## CePdTl (P-62m)
r2SCAN meta-GGA results
net magnetization: 0.0 μ_B/atom

## lithium platinum germanide Li3Pt2Ge2 (R-3m, No. 166)
r2SCAN meta-GGA results
C_abs/V of a small sphere in water (400–700 nm): 26 μm²/μm³
C_abs/V of a small sphere in water (700–1350 nm): 4.9 μm²/μm³